{"compound": "Zn₃InAlSe₆", "space_group": "R3", "method": "PBEsol+D3(BJ)", "calculated minimum direct energy gap [eV]": 1.248}
{"compound": "SrMgAg₂Zn₂", "space_group": "P3̄m1", "method": "DFT-r2SCAN", "single-crystal elastic constant C11 [GPa]": 108, "single-crystal elastic constant C12 [GPa]": 49.6, "single-crystal elastic constant C13 [GPa]": 28.6, "single-crystal elastic constant C33 [GPa]": 70.5, "single-crystal elastic constant C44 [GPa]": 17.0, "single-crystal elastic constant C14 [GPa]": 3.0}
{"compound": "GdIr₂Si₂", "space_group": "I4/mmm", "system": "-1% equibiaxial strain in (001)", "method": "DFT-PBEsol", "atomic volume [A^3/atom]": 16.1}
{"compound": "α-Zr(SO₄)₂", "system": "holes in the valence band", "method": "HSE06 + SOC", "remark": "The holes are so heavy that they may hop rather than move in bands, which the calculation assumes", "Seebeck coefficient S at T = 600 K and doping concentration 1e+18 cm⁻³ [uV/K]": 828, "Seebeck coefficient S at T = 600 K and doping concentration 1e+19 cm⁻³ [uV/K]": 630, "Seebeck coefficient S at T = 600 K and doping concentration 1e+20 cm⁻³ [uV/K]": 432, "Seebeck coefficient S at T = 600 K and doping concentration 1e+21 cm⁻³ [uV/K]": 235}
{"compound": "β-BeO", "system": "+4.5% equibiaxial strain in (110)", "method": "DFT-PBEsol", "total energy per atom referenced to zero strain [meV/atom]": 39.76, "average in-plane stress (σ_xx + σ_yy)/2 (tensile > 0) [GPa]": 18.68}
{"compound": "LuCuSb₂", "space_group": "P4/nmm", "method": "DFT-r2SCAN", "interband contribution to ε_2 at 3 eV": 21, "interband contribution to ε_2 at 5 eV": 8.8}
{"compound": "Li5BiO", "space_group": "Pnma", "method": "r2SCAN+rVV10", "density [g cm⁻³]": 4.26, "decomposition energy ΔE_d (compound minus competing phases) [meV/atom]": 19, "cohesive energy (E_coh) [eV per atom]": 3.12}
{"compound": "C₂₂H₂₄CuN₄O₄", "space_group": "P1̄", "method": "r2SCAN + SOC", "orbital moment per Cu atom for M ∥ [−0.13 −0.17 1] [μ_B]": 0.021, "orbital moment per Cu atom for M ∥ [1 −0.56 0.03] [μ_B]": 0.022}
{"compound": "RbPu2Br6", "space_group": "P-31m", "method": "r2SCAN+rVV10", "single-crystal elastic constant C11 [GPa]": 25.5, "single-crystal elastic constant C12 [GPa]": 16.2, "single-crystal elastic constant C13 [GPa]": 10.3, "single-crystal elastic constant C33 [GPa]": 13.8, "single-crystal elastic constant C44 [GPa]": 5.3, "single-crystal elastic constant C15 [GPa]": 2.8}
{"compound": "orthorhombic ZrSi(111) on tetragonal BaCu₂O₂(112)", "method": "r2SCAN+rVV10", "shortest distance across the interface [angstrom]": 1.78, "potential step due to the interface dipole [eV]": 0.524}
{"compound": "CuPt₃O₆", "space_group": "Cmmm", "method": "r2SCAN+U", "Fermi-level spin polarization [%]": -47}
{"compound": "MnPt₅", "space_group": "C2/m", "method": "DFT-r2SCAN", "atomic volume [A^3/atom]": 15.1}
{"compound": "tetragonal CuZn2AlS4", "space_group": "I-42m", "system": "Dy at the Cu position, Δμ at the growth limit of lowest defect ΔHf", "method": "r2SCAN with HSE06 band edges", "remark": "further charges may be stable", "formation energy at the VBM for charge state +1 [eV]": 2.14, "formation energy at the VBM for charge state -1 [eV]": 7.43}
{"compound": "La₂Ru₂GeSi", "space_group": "P4mm", "system": "substitutional aluminum impurity at the silicon site (Al_Si), 1-in-4 replacement", "method": "DFT-PBEsol", "substitution energy [eV]": 1.13}
{"compound": "double perovskite Sr₂YBiO₆", "method": "r2SCAN shifted to the HSE06 gap", "index of refraction at 589 nm almost perpendicular to the ab-plane": 2.01, "refractive index n_b at 589 nm": 2.02, "refractive index at 589 nm in a direction 5° from the a axis": 2.03}
{"compound": "ordered SnS₁.₅Se₀.₅", "space_group": "Cm", "system": "two-dimensional crystal, 1L", "method": "DFT-r2SCAN", "remark": "doubtful", "surface ionization potential (IP) [eV]": 6.75}
{"compound": "MgRh₂Ir", "space_group": "Cmmm", "method": "DFT-r2SCAN", "reflectance at a wavelength of 450 nm [%]": 67, "reflectance at a wavelength of 550 nm [%]": 75, "reflectance at a wavelength of 633 nm [%]": 76, "reflectance at a wavelength of 650 nm [%]": 76}
{"compound": "IrCu₅", "space_group": "C2/m", "method": "DFT-r2SCAN", "single-crystal elastic constant C44 [GPa]": 44.7, "single-crystal elastic constant C55 [GPa]": 91.6, "single-crystal elastic constant C66 [GPa]": 103, "single-crystal elastic constant C15 [GPa]": -30.5, "single-crystal elastic constant C25 [GPa]": 11.5, "single-crystal elastic constant C35 [GPa]": 15.0}
{"compound": "Ta₄FeZn", "space_group": "P4/mcc", "method": "DFT-r2SCAN", "unit-cell parameter a [angstrom]": 6.192, "lattice parameter c [angstrom]": 5.055, "density [g cm⁻³]": 14.48, "average nearest-neighbor distance ⟨d_NN⟩ [angstrom]": 2.546, "minimum atomic pair distance r_min [angstrom]": 2.527}
{"compound": "Mg2PtGa6", "space_group": "C2/m", "method": "DFT-r2SCAN", "reflectance at a wavelength of 450 nm [%]": 66, "reflectance at a wavelength of 550 nm [%]": 71, "reflectance at a wavelength of 633 nm [%]": 70, "reflectance at a wavelength of 650 nm [%]": 70}
{"compound": "Cs2Li2TiTe4", "space_group": "C222", "method": "r2SCAN+rVV10 shifted to the HSE06 gap", "calculated offset of the absorption onset above the band gap [eV]": 0.30, "photon energy at which the direct absorption coefficient reaches 10 μm⁻¹ [eV]": 2.68, "optical absorption coefficient for vertical transitions at a wavelength of 589 nm [per μm]": 0.045, "ideal solar cell efficiency η (thickness L = 0.5 μm, direct absorption) [%]": 14.5}
{"compound": "Hf₃Zr₃CoBi₂", "space_group": "P6̄2m", "method": "DFT-r2SCAN", "unit-cell parameter a [angstrom]": 7.843, "lattice parameter c [angstrom]": 3.646, "density [g cm⁻³]": 10.99, "average nearest-neighbor distance ⟨d_NN⟩ [angstrom]": 2.824, "shortest Bi–neighbor distance in the first coordination shell [angstrom]": 3.026, "d_max from Bi to its first coordination shell [angstrom]": 3.092}
{"compound": "Ga₄GeSb₂Te", "space_group": "I4̄2m", "method": "AMSET without the carriers' screening of phonons (r2SCAN's bands fitted to HSE06's, with spin-orbit coupling)", "AMSET-predicted Seebeck coefficient α at 900 K for 10¹⁹ cm⁻³ electron doping [uV/K]": -299, "1/τ_POP (electrons, pure crystal, 900 K) [per ps]": 21.9, "n-type power factor anisotropy at 900 K (AMSET, best-axis peak over worst-axis value at the same doping)": 1.5}
{"compound": "beta-Ga2O3", "space_group": "C2/m", "system": "Sn on Ga's site next to Sn on Ga's site", "method": "DFT-HSE06", "remark": "shallow levels aren't counted", "q (only stable state) [e]": 2}
{"compound": "AsSe₂", "space_group": "C2", "method": "DFT-HSE06", "calculated monolayer energy gap [eV]": 2.53}
{"compound": "Hf₄Ru₃Pd", "space_group": "Pmmm", "method": "DFT-r2SCAN", "ρλ figure of merit along the worst transport axis [×10⁻¹⁶ Ω m²]": 12.9}
{"compound": "La2Pt4AlSi3", "space_group": "P-4m2", "method": "DFT-r2SCAN", "modulus of rigidity [GPa]": 49, "Young modulus [GPa]": 131}
{"compound": "trigonal SrMg₂Bi₂(101̄1) on hexagonal BN(0001)", "method": "r2SCAN+rVV10", "interfacial work of separation [J/m^2]": 0.28, "shortest distance across the interface [angstrom]": 3.37, "potential step due to the interface dipole [eV]": 0.39}
{"compound": "Sc₄P₃", "space_group": "I4̄3d", "method": "DFT-r2SCAN", "modulus of rigidity [GPa]": 53.3, "Young modulus [GPa]": 137, "Poisson's ratio": 0.28, "density [g cm⁻³]": 3.63, "bulk modulus of elasticity [GPa]": 105, "elastic anisotropy (universal index)": 0.19}
{"compound": "TlAl₃Mo₃O₁₁", "space_group": "P6₃mc", "method": "the study of doping limits (r2SCAN, against HSE06's band edges)", "Fermi-level limit for hole doping, measured upward from the top of the valence band [eV]": 0.33, "CBM energy minus n-type Fermi-level pinning energy [eV]": -0.11}
{"compound": "ScZr₂B₆", "space_group": "P6/mmm", "method": "DFT-r2SCAN", "avg. Im ε_inter for λ from 800 to 2500 nm": 8.3}
{"compound": "C28H20N6", "space_group": "P-1", "method": "DFT-HSE06", "calculated minimum direct energy gap [eV]": 2.64, "bandgap calculated with spin–orbit coupling (SOC) [eV]": 2.51}